Simulation summary

cobalt platinum oxide (CoPtO$_2$) (R$\bar{3}$m) (absolute temperature 600 K) was studied in r2SCAN+U, where its cubic force at classical thermal amplitudes (% of harmonic) equals 16, its percent of heat-carrying phonon scattering due to four-phonon processes equals 13 and its Wigner coherence term as a percentage of total κ$_L$ equals 0.00. Within r2SCAN, RuRh$_2$PtGa$_4$ intermetallic (R$\bar{3}$m) is found to have a Ru 4d projected DOS at the Fermi level (states/eV per Ru atom) of 0.54, a Rh 4d projected DOS at the Fermi level (states/eV per Rh atom) of 0.58, a Pt 5d projected DOS at the Fermi level (states/eV per Pt atom) of 0.32, a Ga 4s projected DOS at the Fermi level (states/eV per Ga atom) of 0.057 and a Ga 4p projected DOS at the Fermi level (states/eV per Ga atom) of 0.16. Within HSE06 + SOC, holes in 3C-SiC (F-43m) is found to have a thermoelectric power (TEP) at 300 K with doping of 1e+18 per cubic centimetre of 634 μV K⁻¹, a thermoelectric power (TEP) at 300 K with doping of 1e+19 per cubic centimetre of 436 μV K⁻¹, a thermoelectric power (TEP) at 300 K with doping of 1e+20 per cubic centimetre of 241 μV K⁻¹ and a thermoelectric power (TEP) at 300 K with doping of 1e+21 per cubic centimetre of 76 μV K⁻¹. Ti6TaNb (P21/m) (2 + 2 superlattice) was studied in r2SCAN, where its volumetric mass density equals 6.677 g/cm3, its average nearest-neighbor distance equals 2.755 Å, its cell length a equals 5.253 Å, its unit cell dimension b equals 5.634 Å, its c lattice constant equals 9.430 Å and its lattice angle β of the conventional cell equals 90.01 °. β-PbO$_2$ was studied in r2SCAN, where its (s$_{11}$ + s$_{12}$) at T = 0 K equals 6.60 1/TPa, its elastic compliance constant s$_{13}$ at T = 0 K equals -2.99 1/TPa and its elastic compliance constant s$_{33}$ at T = 0 K equals 6.41 1/TPa. tantalum chloride (TaCl$_4$) (C2/m) (absolute temperature 300 K) was studied in r2SCAN+rVV10, where its lattice thermal conductivity (κ$_l$) along [100] equals 0.76 W m-1 K-1, its b-axis lattice thermal conductivity equals 8.6 W m-1 K-1 and its phonon thermal conductivity parallel to c equals 0.81 W m-1 K-1. Within HSE06, rubidium magnesium chloride (RbMgCl$_3$) (Pm$\bar{3}$m) (under biaxial strain of +1% in the (110) plane) is found to have a softest optical mode frequency at q = 0 (negative if unstable) of 61.90 cm-1. Within r2SCAN, aluminum oxide (Al$_2$O$_3$) (Pbca) is found to have a conduction-band effective mass along b of 0.39 m_e, an electron effective mass along a of 0.40 m_e and an electron mass parallel to the c-axis of 0.41 m_e.